Ca1 Ga4 Se7 (Pmn21) | r2SCAN+rVV10 | elastic constant C44 10.1 GPa | elastic constant C55 12.1 GPa | elastic constant C66 11.9 GPa
As1 Ge1 Ru2 Sr1 (I4mm) | HISS | DOS near EF (about ±0.2 eV) 0.324 states/eV per atom
Se2 Te3 Y6 Zn1 (C2/m) | r2SCAN+rVV10 | lightness in the CIE L*a*b* color space 61 | a* 2 | CIE 1976 b* coordinate 6 | chroma (C*ab) 7
half-Heusler VRuSb | DFT-r2SCAN | NLO coefficient d_powder 45.0 pm/V | max. d_SHG (all polarizations parallel) 61.5 pm/V | refractive index n 5.169 | Miller's delta 0.003 pm/V
O3 Pb1 Rb2 (Cmc21), T = 300 K | DFT-r2SCAN | phonon thermal conductivity 1.2 W m⁻¹ K⁻¹ | kL (no isotope scattering) 1.2 W m⁻¹ K⁻¹ | lattice thermal conductivity of a polycrystal with 100 nm grains 1.0 W m⁻¹ K⁻¹ | lattice thermal diffusivity 0.64 mm²/s | ρc_v 1.80 MJ/(m³ K) | heat-capacity-weighted anharmonic linewidth-to-frequency ratio in percent 7.0
O4 Rb5 Y1 (Pmmn) | r2SCAN+rVV10 | formation energy per atom -1.85 eV/atom
Ni1 P2 Sr2 (C2/m) | DFT-r2SCAN | unscreened Drude plasma frequency ħω_p 2.29 eV | unscreened plasma energy (minimum over polarisation directions) 0.74 eV | lowest bulk plasmon energy 14.01 eV | total solar absorptance of an opaque surface 62 % | daylight transmittance of a 10 nm film 45 % | spectral width of the indefinite-permittivity range 0.27 eV
rhombohedral Al4C3 (R-3m), B-for-C substitution, 3a position with (x, y, z) = (0, 0, 0) | r2SCAN with HSE06 band edges | (0/-) acceptor level above the valence band 0.09 eV | (0/-) acceptor level below the conduction band 2.07 eV
Rh1 Ru1 Y4 (I41/amd) | DFT-r2SCAN | plasma frequency ωp 3.60 eV | RMS Fermi velocity 4.59 ×10⁵ m/s | interconnect figure of merit ρλ 18.2 ×10⁻¹⁶ Ω m² | ωp,min 3.53 eV | largest principal value of ωp 3.75 eV | ρλ along the most favorable axis 17.3 ×10⁻¹⁶ Ω m²
Cl9 Cs3 Cu2 Hg1 (P-3m1) | r2SCAN+rVV10 | formation energy per atom -1.47 eV/atom
F1 P1 Sr1 Zn1 (P4/nmm), Zn vacancy, at the chemical potential limit most favorable to the defect | r2SCAN with HSE06 band edges (remark: further charges may be stable) | defect formation energy at the valence band maximum (q = +2) 1.82 eV | defect formation energy at the valence band maximum (q = +1) 2.78 eV | defect formation energy at the valence band maximum (q = 0) 1.85 eV | defect formation energy at the valence band maximum (q = -2) 2.38 eV
Al2 Fe1 Zr6 (P-62m), neutral Al vacancy, 27-atom cell, chemical potentials of the pure elements | DFT-PBEsol | ΔEf 2.58 eV
ordered ZrSe0.5S1.5 (Pmn21) | r2SCAN+rVV10 | mdh* 1.5 mₑ | effective DOS Nv (T = 300 K) 4.4e+19 cm^-3 | E(VB) − E(VB−1) 0.00 eV
As2 Ca1 Mg2 (P-3m1) | r2SCAN with spin–orbit coupling | undoped Seebeck coefficient α at 900 K (scattering rate ∝ DOS) 249 μV/K
Ag2 Al6 Pd1 (Immm) | DFT-r2SCAN | formation energy per atom -0.23 eV/atom
Cd1 Na1 Sb1 (Pnma) | r2SCAN+rVV10 | B0 38 GPa
Ge1 Hf1 Mo1 (Pnma), ε = +1.5% along [010], all other strain components zero | HISS | DOS near EF (about ±0.4 eV) 0.286 states/eV per atom | strain energy Es 2.879 meV atom⁻¹ | uniaxial normal stress (compression negative) 3.714 GPa
Ag3 F6 I2 Ir1 (C2/m) | DFT-HSE06 | computed direct band gap 0.37 eV
double perovskite La2FeCrO6 (P21/c) | r2SCAN+U | site magnetic moment (max.) 3.93 μB | saturation magnetic polarisation Js 0.00 T | FM stabilisation energy against the most favourable competing order -110 meV per magnetic atom
C15H11N3O6 (P-1) | DFT-HSE06 | computed band-gap energy 3.72 eV
kagome-staircase Ni3V2O8, Li-for-vanadium substitution, substituted fraction x = 1/4 | BLYP (remark: doubtful: it includes the strain energy of another functional's geometry) | substitutional energy 5.83 eV
Ge5S2Se2Te (R3m) | DFT (LDA) (remark: doubtful: it relaxed to a cell whose proportions differ from the given one's by over 8%) | mean atomic volume 21.3 A^3/atom
Cd5 Hg1 Se4 Te2 (P3m1) | rev-vdW-DF2 | mean atomic volume 32.1 A^3/atom
Bi4 Ca3 Zn2 (C2/m) | r2SCAN+rVV10 | absorptive part of the interband relative permittivity at 3 eV 23 | absorptive part of the interband relative permittivity at 5 eV 5.9
MgSn(BO3)2 (R-3), (01-12) surface, ending in half a plane of B2O2 over 2 O, from the bulk band edges | DFT-r2SCAN | surface ionization energy 8.60 eV
Al2 Ba1 Si2 (I4/mmm) | r2SCAN with spin–orbit coupling (remark: The undoped crystal's own electrons and holes change the coefficient by 10 μV/K or more up to 10²¹ per cm³ at 300 K, up to 10²¹ at 600 K and up to 10²¹ at 900 K, and the second set's often at heavier doping and lower temperature too. Those values hang on the overlap, and on giving electrons and holes the same relaxation time. r2SCAN can close a real gap. HSE06 gives these bands no gap) | a-axis electrical conductivity per relaxation time σ/τ of the undoped material at 300 K 180 ×10¹⁸ per Ω m s | a-axis electrical conductivity per relaxation time σ/τ of the undoped material at 600 K 180 ×10¹⁸ per Ω m s | a-axis electrical conductivity per relaxation time σ/τ of the undoped material at 900 K 190 ×10¹⁸ per Ω m s | conductivity-to-relaxation-time ratio (undoped, c direction, 300 K) 150 ×10¹⁸ per Ω m s | conductivity-to-relaxation-time ratio (undoped, c direction, 600 K) 150 ×10¹⁸ per Ω m s | conductivity-to-relaxation-time ratio (undoped, c direction, 900 K) 150 ×10¹⁸ per Ω m s
Fe1 Si2 Ta2 (P4/mbm) | optB88-vdW | mean atomic volume 14.4 A^3/atom
Ag1 C2 Li1 (P-6m2) | DFT-r2SCAN | electron mass m* in the basal (ab) plane 0.41 mₑ | conduction-band effective mass along c 0.26 mₑ
C11H7Cl3N2O (P-1) | r2SCAN with spin–orbit coupling | valence-band spin splitting 0.00 meV | linear-in-k valence-band spin-splitting parameter 0.00 eV Å | SOC-induced conduction-band spin splitting 0.00 meV | conduction-band spin-splitting coefficient α 0.00 eV Å
Ga2 Mg1 Rh3 (P4/mmm) | DFT-r2SCAN | N_4d(EF) of Rh in states/(eV·Rh atom) 0.30 | N_4s(EF) of Ga in states/(eV·Ga atom) 0.014 | N_4p(EF) of Ga in states/(eV·Ga atom) 0.086
amorphous ZrO2, Ir on Zr's site | DFT-HSE06 (remark: this method missed its lab check; a learned potential made the glass) | standard deviation over sites of the vertical charge transition level above the VBM, charge +1 to 0 0.42 eV | standard deviation over sites of the vertical charge transition level above the VBM, charge 0 to +1 0.30 eV | standard deviation over sites of the vertical charge transition level above the VBM, charge 0 to -1 0.24 eV | standard deviation over sites of the vertical charge transition level above the VBM, charge -1 to 0 0.32 eV | standard deviation over sites of the vertical charge transition level above the VBM, charge -2 to -1 0.16 eV | standard deviation over sites of the vertical charge transition level above the VBM, charge -2 to -3 0.23 eV
Ga1 La1 Sn2 (P4/mmm) | DFT-r2SCAN | mean Bader charge on lanthanum atoms 1.32 e | mean Bader charge on gallium atoms -0.35 e | mean Bader charge on tin atoms -0.48 e